DFT results

Task: estimate the LDA result for GeAs4STe6 (P-3m1).
Answer: cell volume V 303.2 Å³ and number of atoms in the cell 12

Q: What does r²SCAN give for MgPb3SnS5 (R3m)?
A: The cell volume V (hexagonal axes, 30 atoms) is 731.7 Å³.

Q: What does SevenNet-l3i5 (machine-learned potential) give for Ba3La3YO9 (R3)?
A: The cell volume V (hexagonal axes, Z = 3) is 938.7 Å³.

Q: What does MACE-MPA-0 (machine-learned potential) give for Zr2PdNi3In2 (P-4m2)?
A: The cell volume V is 132.7 Å³ and the number of formula units Z is 1.

Task: estimate the r2SCAN+rVV10 result for AgCuReCl6 (R-3).
Answer: cell volume V (hexagonal axes, Z = 6) 1184 Å³

Task: estimate the r²SCAN result for ScInI6 (P-31m).
Answer: cell volume V (8 atoms) 344.5 Å³

Q: What does GFN1-xTB (tight binding) give for Ga6NP3As2 (Pm)?
A: The cell volume V (12 atoms) is 255.1 Å³.

Q: What does PET-OMAD-S (machine-learned potential) give for cubic rubidium trifluorocadmate?
A: The cell volume V is 86.19 Å³ and the number of atoms in the cell is 5.